crystal, method, remark, amorphous limit of thermal conductivity (Cahill–Pohl) at room temperature [W/(m K)], high-T Cahill-Watson-Pohl minimum thermal conductivity [W/(m K)], longitudinal sound velocity v_l [km/s], shear sound velocity [km/s]
"amorphous As–Te–Se (25 at.% As, 57 at.% Te and 18 at.% Se)", r²SCAN+rVV10, a learned potential made the glass; its conductivities tend to be high, 0.23, 0.23, 2.12, 1.11
amorphous Ge30As7S35Te28, r²SCAN+rVV10, a learned potential made the glass; its conductivities tend to be high, 0.29, 0.30, 2.46, 1.35
"amorphous SiC (atomic ratio Si:C = 59:41, 2.500 g/cm3)", r²SCAN+rVV10, a learned potential made the glass, 1.4, 2.0, 9.12, 5.80
"amorphous tin gallium indium zinc oxide (Ga/(Sn+Ga+In+Zn) = 0.26, In/(Sn+Ga+In+Zn) = 0.2, Zn/(Sn+Ga+In+Zn) = 0.16)", r²SCAN+rVV10, a learned potential made the glass, 0.98, 1.1, 5.18, 2.70
"amorphous SiBC (atomic ratio Si:B:C = 5:10:85, 3.046 g/cm3)", r²SCAN+rVV10, a learned potential made the glass, 1.9, 4.9, 14.4, 8.88
"amorphous Ge–Si–Sb–Se (12 at.% Ge, 28 at.% Si, 14 at.% Sb and 46 at.% Se)", r²SCAN+rVV10, a learned potential made the glass; its conductivities tend to be high, 0.36, 0.37, 2.86, 1.64
"amorphous Ge–Si–Sb–Se (27 at.% Ge, 22 at.% Si, 12 at.% Sb and 39 at.% Se)", r²SCAN+rVV10, a learned potential made the glass; its conductivities tend to be high, 0.41, 0.43, 3.25, 1.82
"amorphous Ge–Te–Se (20 at.% Ge, 38 at.% Te and 42 at.% Se)", r²SCAN+rVV10, a learned potential made the glass; its conductivities tend to be high, 0.24, 0.25, 2.15, 1.18
"amorphous Ge–Sb–Te (17 at.% Ge, 39 at.% Sb and 44 at.% Te)", r²SCAN+rVV10, a learned potential made the glass; its conductivities tend to be high, 0.26, 0.27, 2.38, 1.29
amorphous hafnium silicon oxide (Hf0.58Si0.42O2), r²SCAN+rVV10, a learned potential made the glass, 0.91, 1.0, 4.80, 2.61
"amorphous Ga–Ge–As–Se (12 at.% Ga, 26 at.% Ge, 31 at.% As and 31 at.% Se)", r²SCAN+rVV10, a learned potential made the glass; its conductivities tend to be high, 0.40, 0.42, 3.08, 1.72